Computed values

formula, space group, theory, vibrational entropy (50 K) [J/(mol K)], vibrational entropy (100 K) [J/(mol K)], vibrational entropy (200 K) [J/(mol K)], vibrational entropy (298 K) [J/(mol K)], vibrational entropy (600 K) [J/(mol K)], vibrational entropy (1000 K) [J/(mol K)], experimental value
KAsF6, R-3, r2SCAN meta-GGA, 30.4, 76.0, 149.6, 207.2, 328.8, 426.4, -
Co4B6O13, I-43m, r2SCAN+U, 7, 46, 152, 260, 540, 798, -
HfFeSi, Pnma, r2SCAN meta-GGA, 5.4, 22.2, 55.5, 80.4, 129.6, 167.1, -
AlTa3(PO4)6, R3, r2SCAN meta-GGA, 44, 139, 354, 541, 986, 1377, -
BaSrO2, R-3m, r2SCAN meta-GGA, 12.8, 41.6, 91.6, 126.8, 193.6, 244.0, -
Ba3Cu2Zn2As4, P-3m1, r2SCAN+rVV10, 57, 172, 336, 440, 628, 768, -
P3-type NaVS2, -, r2SCAN meta-GGA, 6.4, 29.2, 76.4, 110.8, 177.2, 227.6, -
GdVO3, Pnma, r2SCAN+U, 6.0, 23.0, 62.0, 97.0, 173.0, 234.0, standard entropy = 108.2 J/(mol K) (298 K)